Calculated properties

(001)-oriented Zr₂CoCuGe₂ surface (space group I-42d), without spin polarization by DFT (r2SCAN) (remark: may be polar) -> surface formation energy 2.03 J m-2